1. ZnNi2ZrO5 in Pmma: r2SCAN+U total magnetic moment 0.00 μB/formula unit
2. TlNb2C in R-3m: DFT (r2SCAN) total magnetic moment 0.00 μB/formula unit